{"formula": "lanthanum chloride molybdate", "sg": "P2_1/c", "xc": "DFT-r2SCAN", "cell volume V (56 atoms) [Å³]": 901.0, "volume per atom [Å³]": 16.09}
{"formula": "Au5Ti4C3", "sg": "P-3m1", "xc": "DFT-r2SCAN", "volume of the conventional unit cell (Z = 1) [Å³]": 167.9, "volume per atom [Å³]": 13.99}
{"formula": "CdPb2STe2", "sg": "P-3m1", "xc": "r2SCAN+rVV10", "volume of the unit cell [Å³]": 174.8, "number of formula units Z": 1}
{"formula": "K2RbBr3", "sg": "I4/mmm", "xc": "r2SCAN+rVV10", "volume of the unit cell [Å³]": 441.7, "number of formula units Z": 2, "volume per atom [Å³]": 36.81}